First-principles data

compound; symmetry; method; result
RuLaLiCsO6; F-43m, cubic; PBEsol+DMFT; electronic heat capacity coefficient γ 23.28 mJ/(mol K²)
Y4BiAsTe2; P2/m; r²SCAN+rVV10; "energy above hull 29 meV/atom; cohesive energy 5.05 eV/atom; states at Fermi level 0.41 per eV per atom; unenhanced Sommerfeld coefficient 7.76 mJ/(mol K²); density 6.54 g/cm³; formation energy with spin-orbit coupling -1.542 eV/atom"
NbHfSi2C4; P3m1, trigonal; PBEsol+DMFT; electronic heat capacity coefficient γ 8.536 mJ/(mol K²)
PdFeTe4; P2/m, monoclinic; r²SCAN+rVV10; "energy above hull 42 meV/atom; cohesive energy 3.41 eV/atom; states at Fermi level 0.59 per eV per atom; unenhanced Sommerfeld coefficient 8.34 mJ/(mol K²); density 7.58 g/cm³; formation energy with spin-orbit coupling -0.182 eV/atom"
AlLaSiS5; P2_1/c, monoclinic; PET-MAD, harmonic, on a structure that the potential relaxed and DFT didn't; "ratio of the lowest phonon gap's upper edge to its lower (1 if there is no gap) by a learned potential 1.02; zero-point energy by a learned potential 46.2 meV per atom; vibrational entropy at 298 K by a learned potential 218.4 J/(mol K)"
Zr2BC; Cmcm, orthorhombic; r²SCAN; "energy above hull 66 meV/atom; cohesive energy 7.18 eV/atom; states at Fermi level 0.33 per eV per atom; unenhanced Sommerfeld coefficient 3.12 mJ/(mol K²); density 6.31 g/cm³"
NbRuRhGa; F-43m; PBEsol+DMFT; electronic heat capacity coefficient γ 12.516 mJ/(mol K²)
GaIrZr4; I422, tetragonal; r²SCAN; "energy above hull 53 meV/atom; cohesive energy 6.05 eV/atom; states at Fermi level 0.72 per eV per atom; unenhanced Sommerfeld coefficient 10.14 mJ/(mol K²); density 8.65 g/cm³; formation energy with spin-orbit coupling -0.594 eV/atom"